Simulation summary

Task: estimate the r2SCAN result for Ba₃Zn₂NpO₉ (space group P-3m1).
Answer: net magnetic moment μ 0.07 Bohr magnetons per atom

Q: What does r2SCAN give for Mg₃₀ZnNbO₃₂ (space group P4/mmm)?
A: The net magnetic moment μ is 0.05 Bohr magnetons per atom.

Task: estimate the r2SCAN result for Cu2ScAlO4 (space group C2/c).
Answer: net magnetic moment μ 0.00 Bohr magnetons per atom

Q: What does r2SCAN give for Fe3CuAl4 (space group P4/mmm)?
A: The net magnetic moment μ is 0.00 Bohr magnetons per atom.

Q: What does r2SCAN give for KPu₂O₇ (space group Cmmm)?
A: The net magnetic moment μ is 0.30 Bohr magnetons per atom.

Q: What does r2SCAN+U give for BaCr₂O₄ (space group Pmmn)?
A: The net magnetic moment μ is 0.00 Bohr magnetons per atom.

Task: estimate the r2SCAN result for CdGaSbTe (space group R3m).
Answer: net magnetic moment μ 0.00 Bohr magnetons per atom

Q: What does AM05 give for Mn₂NiPt₉ (space group P-3m1) (+2.4% biaxial strain in the (0001) plane, other dimensions held)?
A: The net magnetic moment μ is 0.80 Bohr magnetons per atom.

Task: estimate the r2SCAN result for CoNi2Pt (space group Pmm2).
Answer: net magnetic moment μ 0.97 Bohr magnetons per atom

Task: estimate the r2SCAN result for Ba₃Y₂P₄ (space group R-3) (remark: the magnetic order is undecided).
Answer: net magnetic moment μ 0.02 Bohr magnetons per atom

Q: What does HSE06 give for CrPtF6 (space group P-31c) (on the lattice of CoPtF6)?
A: The net magnetic moment μ is 0.50 Bohr magnetons per atom.

Q: What does r2SCAN+rVV10 give for r-BS (space group R-3m)?
A: The net magnetic moment μ is 0.00 Bohr magnetons per atom.

Task: estimate the r2SCAN result for Na2U2ZrS6 (space group C2/m).
Answer: net magnetic moment μ 0.55 Bohr magnetons per atom

Task: estimate the r2SCAN result for Sc12Co5In (space group Immm).
Answer: net magnetic moment μ 0.00 Bohr magnetons per atom

Q: What does r2SCAN give for K2SbF5 (space group Cmcm)?
A: The net magnetic moment μ is 0.00 Bohr magnetons per atom.

Q: What does r2SCAN give for YAgO2 (space group P63/mmc)?
A: The net magnetic moment μ is 0.00 Bohr magnetons per atom.

Task: estimate the r2SCAN result for gamma-Nb₄N₃ (space group I4/mmm).
Answer: net magnetic moment μ 0.00 Bohr magnetons per atom

Task: estimate the r2SCAN result for NaCa₂RuO₆ (space group P2₁/c).
Answer: net magnetic moment μ 0.10 Bohr magnetons per atom

Q: What does r2SCAN+rVV10 give for YFe (space group R-3m)?
A: The net magnetic moment μ is 0.77 Bohr magnetons per atom.

Q: What does r2SCAN+D3(BJ) give for ZrV₃S₅Te₃ (space group P3m1)?
A: The net magnetic moment μ is 0.31 Bohr magnetons per atom.

Q: What does r2SCANh give for Cd₁₆Be₇SnO₂₄ (space group Pm)?
A: The net magnetic moment μ is 0.00 Bohr magnetons per atom.

Task: estimate the r2SCAN+U+rVV10 result for Fe2OBr3 (space group C2/m).
Answer: net magnetic moment μ 0.00 Bohr magnetons per atom

Q: What does LDA give for Fe₂Pt (space group C2/m)?
A: The net magnetic moment μ is 1.69 Bohr magnetons per atom.

Q: What does PBE0 give for FeB-type TiB?
A: The net magnetic moment μ is 0.00 Bohr magnetons per atom.